TiBaN2 in P4/nmm, tetragonal by DFT-r2SCAN -> unit cell volume (8 atoms) 127.9 Å³
CdHgTe2 in P-4m2, tetragonal by LAK -> cell volume V 151.0 Å³, number of atoms in the cell 4
TiCl3 in C2/c by r²SCAN+U+rVV10 -> unit cell volume 771.2 Å³, number of atoms in the cell 32, volume per atom 24.10 Å³
K4Se3S in P3m1, trigonal by DFT-r2SCAN -> cell volume V 264.5 Å³, number of formula units Z 1
InSr2RbBr6 in P2_1/m, monoclinic by r²SCAN+rVV10 -> unit cell volume (Z = 2) 706.4 Å³
Gd4Te7 in P-4m2 by DFT-r2SCAN -> volume of the conventional unit cell (11 atoms) 342.1 Å³
B20 nickel monosilicide by PET-OMat-S (machine-learned potential) -> cell volume (8 atoms) 91.42 Å³, volume per atom 11.43 Å³
PbSi3CGe3 in Cm, monoclinic by DFT-PBEsol -> unit-cell volume (16 atoms) 317.6 Å³, volume per atom 19.85 Å³
MgLaSb2 in Pbcm, orthorhombic by optB86b-vdW -> unit cell volume 449.0 Å³, number of atoms in the cell 16, volume per atom 28.06 Å³
PbHI3 in P-1, triclinic by r²SCAN+rVV10 -> conventional cell volume (10 atoms) 376.1 Å³
La2MgN2 in Fmmm, orthorhombic by DFT-PBEsol -> unit cell volume 377.8 Å³, number of atoms in the cell 20, volume per atom 18.89 Å³
RhMo2S2Se4 in P3m1, trigonal by rVV10 -> unit-cell volume 189.8 Å³, number of atoms in the cell 9
MoSi2-type Al2Fe in I4/mmm, tetragonal by DFT-r2SCAN -> unit cell volume (6 atoms) 75.60 Å³
Ni2Na2TeO6 in C2/m, monoclinic by r²SCAN+U -> unit-cell volume 257.2 Å³, number of formula units Z 2
Pt2CoSc in P4/mmm, tetragonal by SOGGA11 -> unit-cell volume 60.90 Å³, number of formula units Z 1, volume per atom 15.22 Å³
BST50 in P4/mmm, tetragonal by rigid-ion Morse (force field) -> cell volume V 124.5 Å³, number of atoms in the cell 10